Calculated properties

| Crystal | Symmetry | Functional | Hyperbolic window width ΔE [eV] | CIE 1976 a,b chroma | Perceptual lightness L* | a* (redness/greenness) | Color coordinate b* | Minimum ħω_p over polarizations [eV] |
|---|---|---|---|---|---|---|---|---|
| BaSnGeH | P4/nmm, No. 129 | r2SCAN+rVV10 | 0.58 | 7 | 71 | -4 | -5 | 1.43 |